| formula | space group | case | method | remark | surface energy σ [J m⁻²] |
|---|---|---|---|---|---|
| tetragonal Heusler Rh₂MnSb | - | (101) face, terminated by half a plane of Sb, with Rh beneath | DFT-r2SCAN | - | 1.61 |
| B2 ZrRu | Pm-3m | (210) surface | DFT-r2SCAN | - | 2.47 |
| Pu2TaRh9 | P-3m1 | (0001) surface, 13.6 Å film | DFT-r2SCAN | doubtful | 1.85 |
| rock-salt AgCl | Fm-3m | (311) surface, ending in half a plane of Cl over Ag | DFT-r2SCAN | - | 0.28 |
| hexagonal AuCd₃ | P6₃cm | (112̄1) face | r2SCAN+rVV10 | - | 0.95 |
| triclinic TlGa₅(OH)₆F₁₂ | P1̄ | (010) face | DFT-r2SCAN | - | 0.62 |
| tetragonal Be₂SiTe₄ | I4̄ | (121) face | r2SCAN+rVV10 | - | 0.64 |
| rhombohedral BaCN₂ | R3̄m | (011̄2) face | r2SCAN+rVV10 | - | 0.40 |
| monoclinic BaAs₃ | P2₁/c | (100) face, 12.9 Å thick layer | DFT-PBEsol | - | 0.38 |
| monoclinic Ag₃SnTe₃ | P2₁/c | (101̄) face | r2SCAN+rVV10 | - | 0.29 |
| cubic Zn₃BeTe₄ | P4̄3m | (100) face, terminated by half a plane of Zn, with 2 Te beneath | r2SCAN+rVV10 | - | 0.63 |
| Sc2TlC | P63/mmc | (0001) surface | DFT-r2SCAN | - | 1.33 |
| hexagonal DyPdIn | P6̄2m | (101̄0) face, terminated by half a plane of DyPdIn, with In beneath | DFT-r2SCAN | - | 1.32 |
| monoclinic Mo₃Al₈ | C2/m | (100) face, 9.0 Å thick layer | DFT-HSE06 | doubtful: it includes the strain energy of another functional's geometry | 2.54 |
| rhombohedral Pt₉Ag₁₇Sn | R3m | (112̄0) face | DFT-r2SCAN | - | 1.27 |
| tetragonal Y₂BiTe₃ | P4̄m2 | (110) face | r2SCAN+rVV10 | - | 0.56 |